DFT results

orthorhombic Tb₂OsB₆ (Pbam, no. 55) | r2SCAN meta-GGA | Fermi-level density of states 0.069 per eV per atom